Simulation summary

| Compound | Symmetry | Method | Remark | Result |
|---|---|---|---|---|
| trigonal NiZnAsBr | P-3m1 | r2SCAN+rVV10 | - | unit cell volume 1468 Å³; number of formula units Z 20 |
| Ti3VRh2Pt2 | Fmmm | PBEsol | not the ground state; doubtful | unit cell volume (Z = 4) 460.2 Å³ |